Computed values

[r2SCAN+SOC] SnPb₃C₂Ge₂ (#25), -0.8% biaxial strain in the (001) plane: theoretical energy band gap = 0.00 eV